monoclinic Ni2Tl2O7 (C2)
functional: r²SCAN+U
volume of the unit cell: 329.1 Å³
number of formula units Z: 2
volume per atom: 14.96 Å³

tetragonal GaCuMg2Se4 (I-42m)
functional: DFT-LDA
volume of the unit cell: 367.1 Å³
number of atoms in the cell: 16

monoclinic CaSF (C2/m)
functional: AM05
volume of the unit cell (Z = 4): 220.2 Å³

Al2SbAs (P-4m2)
functional: PET-OMat-S (machine-learned potential)
volume of the unit cell: 107.1 Å³
number of atoms in the cell: 4